First-principles data

[DFT-r2SCAN] Mg₂Ir₁₂Si₇ (P-6, hexagonal): states at Fermi level with spin-orbit coupling = 0.27 per eV per atom, cohesive energy with spin-orbit coupling = 5.98 eV/atom
[DFT-r2SCAN] VCrMnSi (F-43m, cubic): plasma frequency = 3.03 eV, rms Fermi velocity = 2.82 ×10⁵ m/s, resistivity times mean free path = 15.8 ×10⁻¹⁶ Ω m², spin polarisation of current = -100 %
[r²SCAN+rVV10] SrLaSe2 (P4/mmm): mean Bader basin volume (Sr) = 18.9 Å³, mean Bader basin volume (La) = 24.1 Å³, mean Bader basin volume (Se) = 36.3 Å³
[DFT-r2SCAN] SrRuO₃ (C2/m, monoclinic): elastic constant (C44) = 64.5 GPa, elastic constant (C55) = 74.6 GPa, elastic constant (C66) = 57.7 GPa, elastic constant (C15) = -0.2 GPa, elastic constant (C25) = -7.7 GPa, elastic constant (C35) = 28.2 GPa
[r²SCAN+rVV10 shifted to the HSE06 gap] C₁₄H₁₀N₄O₆ (P2₁/c, monoclinic): refractive index at 589 nm (along b) = 1.69, refractive index at 589 nm (at 4° from a) = 1.95, refractive index at 589 nm (nearly perpendicular to the ab plane) = 2.37
[DFT-r2SCAN] BaIn₅ (P6/mmm, hexagonal): states at the Fermi level per eV per atom of its element (Ba 5d) = 0.61, states at the Fermi level per eV per atom of its element (In 5s) = 0.083, states at the Fermi level per eV per atom of its element (In 5p) = 0.40
[r²SCAN+rVV10] La₆IrPt₂Br₃ (C2/m, monoclinic): plasma frequency = 2.46 eV, rms Fermi velocity = 3.12 ×10⁵ m/s, resistivity times mean free path = 27.0 ×10⁻¹⁶ Ω m², lowest plasma frequency = 1.13 eV, highest plasma frequency = 3.21 eV, resistivity times mean free path along best axis = 15.5 ×10⁻¹⁶ Ω m²
[DFT-r2SCAN] LaYIrO₆ (P-31c, trigonal): electron density of states mass = 1.4 m_e, effective density of conduction states at 300 K = 4.1e+19 per cm³, distance to the next conduction band of its spin = 0.17 eV, hole mass = 4.2 m_e, hole density of states mass = 3.6 m_e, effective density of valence states at 300 K = 1.7e+20 per cm³
[DFT-r2SCAN] Ba₅Ca₇ (Pmm2, orthorhombic): states at the Fermi level = 0.89 per eV per atom
[r²SCAN+rVV10 shifted to the HSE06 gap] RbGaPo2 (I4/mcm): theoretical onset above band gap = 0.94 eV, onset of direct absorption at 10 per μm = 2.27 eV, direct absorption at 589 nm = 2.9 per μm, efficiency of an ideal solar cell 0.5 μm thick by direct absorption = 10.4 %
[DFT-HSE06] NiAs-type SnCu, applied [0001]–[11-20] shear of +3%: lowest optical phonon at the zone centre (negative if imaginary) = 93.67 cm⁻¹
[DFT-PBEsol] Ag₂BrCl (Cmmm, orthorhombic), at the lattice parameters of Na₂BrCl (remark: without LO-TO splitting): top optical phonon = 153 cm⁻¹
[LAK] Nb₂TiMo₂ (I4/mmm, tetragonal): volume = 17.6 Å³ per atom
[r²SCAN+U] Li₄Mn₃SnO₈ (C2/m, monoclinic): distance to the next valence band of its spin = 0.17 eV
[DFT-HSE06] Pt₅Ag₆ (100) (C2/m, monoclinic), 9.1 Å thin film: density of states within about 0.2 eV of the Fermi level = 0.369 states/eV per atom
[DFT-r2SCAN] Cs₂SrV₂O₇ (C2/c, monoclinic): mean Bader basin volume (Cs) = 35.0 Å³, mean Bader basin volume (Sr) = 17.8 Å³, mean Bader basin volume (V) = 7.5 Å³, mean Bader basin volume (O) = 18.4 Å³
[EAM (force field)] FeCo₃Ni₁₂ (P4/mmm, tetragonal): volume = 11.0 Å³ per atom
[harmonic phonons in HSE06 (as a correction to r²SCAN's)] LiMoS₂ (P-1, triclinic): root-mean-square displacement of Li along one axis at 298 K by HSE06 = 0.133 Å, mean frequency of Li's vibrations by HSE06 = 277 cm⁻¹
[r²SCAN+U] K2NpSnO6 (Fm-3m): energy above hull = 20 meV/atom, density = 6.23 g/cm³
[r²SCAN with HSE06 band edges] InGa₇O₁₂ (P-1, triclinic), interstitial Ga (remark: further charges may be stable): transition level above valence band (+3/+1) = 3.54 eV
[DFT-r2SCAN] Na₃BiO₄ (P2/c, monoclinic): bulk modulus = 69 GPa
[r²SCAN+U] Co₃Mn(PO₄)₄ (Pm, monoclinic): energy above hull = 45 meV/atom, density = 3.79 g/cm³
[DFT-r2SCAN] AgGaAl2 (C2/c): plasma frequency = 8.52 eV, rms Fermi velocity = 11.9 ×10⁵ m/s, resistivity times mean free path = 8.46 ×10⁻¹⁶ Ω m², lowest plasma frequency = 8.18 eV, highest plasma frequency = 8.98 eV, resistivity times mean free path along best axis = 7.75 ×10⁻¹⁶ Ω m²
[DFT (LDA)] Ta3Si2 (P4/mbm), neutral Ta-on-Si antisite, 30-atom cell, Si-rich (remark: doubtful: it includes the strain energy of another functional's geometry): defect formation energy = 4.33 eV